Computed values

1. orthorhombic BaPdGe2 (Cmcm, #63): r2SCAN width of hyperbolic range 0.00 eV, mean interband ε2 from 800 to 2500 nm 23
2. monoclinic LaNiGa (P21/c, #14): r2SCAN interband ε2 (3 eV) 15, interband ε2 (5 eV) 7.3
3. orthorhombic SrAl4S7 (Pmn21, #31), T/K = 600: r2SCAN lattice thermal conductivity within one 100 nm grain (a) 0.56 W/(m K), lattice thermal conductivity within one 100 nm grain (b) 0.75 W/(m K), lattice thermal conductivity within one 100 nm grain (c) 0.79 W/(m K)
4. Tl2OsCl4F2 (C2/m): r2SCAN+rVV10 electron density of states mass 10 m_e, effective density of conduction states at 300 K 8.4e+20 per cm³, distance to the next conduction band of its spin 0.00 eV, hole mass 5.8 m_e, hole density of states mass 8.6 m_e, effective density of valence states at 300 K 6.4e+20 per cm³
5. pyrochlore Dy2V2O7: r2SCAN+U mean Bader charge (Dy) 2.22 e, mean Bader charge (V) 2.26 e, mean Bader charge (O) -1.28 e
6. CaAs2O6 (P63/mcm): r2SCAN shifted to the HSE06 gap refractive index at 589 nm (across c) 1.84, refractive index at 589 nm (along c) 1.79; vs lab value: CaAs2O6 (P-31m): refractive index = 1.635 (at 589 nm, greatest principal value)
7. MnCr2V3(PO4)6 (P1): r2SCAN+U electrons per atom (filled shells, P 3p) 1.0, band centre from the valence band top (filled shells, P 3p) -6.84 eV, electrons per atom (filled shells, O 2p) 5.0, band centre from the valence band top (filled shells, O 2p) -4.67 eV
8. tetragonal CuZn2AlSe4 (I-42m, #121): r2SCAN bulk modulus 68 GPa